Calculated properties

r²SCAN predicts that tetragonal Mg5Au4Ge in #123 has a ρλ along the worst axis of 12.6 ×10⁻¹⁶ Ω m².

r²SCAN gives W2Ir4CuNi in P4/nmm (+3% biaxial strain in the (001) plane) a cell volume per atom of 14.3 A^3/atom.

r²SCAN gives orthorhombic Sc2Ti3Ni4CuSn4Sb in #44 a modulus of elasticity in shear of 71 GPa and a tensile modulus of 179 GPa.

Boltzmann equation in the hybrid HSE06 gives cubic Ni2SiO4 in #227 a proportion of lattice thermal conductivity due to interband phonon tunnelling at room temperature (Boltzmann transport, HSE06) of 2.00 % and an average fractional linewidth Γ/ω at room temperature from the HSE06 phonon BTE of 1.00 %.

HSE gives Cs2Mg3SiAs4 in C222 a theoretical energy gap of 1.79 eV.

r2SCAN with HSE06 band edges gives Cl on O's site in CaSeO4 in I41/a (in equilibrium with the phases into which the crystal would decompose) a defect formation energy with E_F halfway between the VBM and CBM of 3.42 eV.

r²SCAN gives cubic HoTl in #221 a NN Ho–Tl separation of 3.25 Å.

r²SCAN gives tetragonal CaMg8Ni4 in #139 a Ni quadrupolar coupling magnitude of 14.4 MHz and a highest ν_NQR(Ni) of 7.23 MHz.

r²SCAN gives BaLa2CoS5 in I4/mcm (at 300 K) a frequency at which the normalised accumulated lattice thermal conductivity reaches 50% of 40 1/cm and a frequency at which the normalised accumulated lattice thermal conductivity reaches 90% of 133 1/cm.

GGA-PBEsol gives a neutral Hf vacancy (14-fold site) in Hf5Zn3 in P4/mmm (32-atom cell) a density of states N(E) averaged over approximately E_F ± 0.4 eV of 0.738 states/eV per atom.

r2SCAN+SOC gives p-type carriers in monoclinic IrAsP in #14 (remark: The undoped crystal's own electrons and holes change the coefficient by 10 μV/K or more up to 10¹⁸ per cm³ at 900 K, and the second set's often at heavier doping and lower temperature too. Those values hang on the gap, and on giving electrons and holes the same relaxation time. r2SCAN usually makes a gap too narrow. HSE06 gives these bands a gap of 1.30 eV) a S at carrier concentration 1e+18 cm⁻³ and T = 900 K of 569 uV/K, a S at carrier concentration 1e+19 cm⁻³ and T = 900 K of 469 uV/K, a S at carrier concentration 1e+20 cm⁻³ and T = 900 K of 283 uV/K and a S at carrier concentration 1e+21 cm⁻³ and T = 900 K of 139 uV/K.

r²SCAN gives HfZrNiAs in P21/m a g(E_F) of 0.48 per eV per atom.

r²SCAN gives tetragonal Hf4MnCu in #123 a d ln μ/d ln V of the magnetic moment μ of 0.62 and an incompressibility K of 108 GPa.

GGA-PBEsol gives tetragonal AuAgIn in #129 an E_f of -0.10 eV per atom.

r2SCAN+rVV10 predicts that rhombohedral Tb7MnI12 in #148 (remark: 4f levels left out) has a convex hull distance ΔE_hull of 3 meV per atom, a crystal density of 6.10 g cm⁻³ and a net moment of the non-4f electrons of 0.00 μB per formula unit.

PET-MAD-S 1.6 (machine-learned potential) gives orthorhombic Pb3Si5 in #25 an E_f of 0.32 eV per atom.

r2SCAN+SOC predicts that rhombohedral Rb5CuSb2 in #166 has a valence-band spin splitting of 0.00 meV, a spin-splitting parameter α of the valence band of 0.00 eV Å, a CB spin splitting of 0.00 meV and a linear spin-splitting coefficient of the conduction band of 0.00 eV Å.

r²SCAN gives tetragonal ZrNi2P2 in #139 an rms atomic displacement of zirconium per Cartesian direction at 0 K of 0.040 Å, an rms atomic displacement of nickel per Cartesian direction at 0 K of 0.044 Å and an rms atomic displacement of phosphorus per Cartesian direction at 0 K of 0.045 Å.

MS1 gives cubic perovskite TlCdF3 a cell volume per atom of 17.8 A^3/atom.

r2SCAN+U and HSE06 gives KFe(HPO3)2 in P63mc an ε_∞ of 2.82, a lattice contribution to the permittivity ε_latt of 5.06, an index of refraction (n) of 1.68, an optical anisotropy Δn of 0.146, a sub-gap reflectivity R of 0.064 and an electronic polarizability volume of 13.6 Å³ per formula unit.

r²SCAN gives hexagonal La3IrPt2Ga3 in #189 a plasma energy ħω_p of 3.41 eV, a Fermi velocity v_F (rms) of 4.33 ×10⁵ m/s, a ρ·λ of 18.9 ×10⁻¹⁶ Ω m², a minimum plasma energy ħω_p of 3.02 eV, a ħω_p (max) of 4.09 eV and a resistivity × MFP along the best axis of 13.8 ×10⁻¹⁶ Ω m².

r²SCAN gives SrZn3 in Pnma a ρλ along the worst axis of 22.7 ×10⁻¹⁶ Ω m².

r²SCAN predicts that rhombohedral Y4MgRu2Cu in #166 has a C_abs/V of a small sphere in water (400–700 nm) of 18 μm²/μm³ and a C_abs/V of a small sphere in water (700–1350 nm) of 7.0 μm²/μm³.

SG4 gives tetragonal AgCuTl2S4 in #121 ((001) in-plane biaxial strain of +3.6%) a lowest ω_opt(Γ) (< 0 if imaginary) of 41.77 1/cm.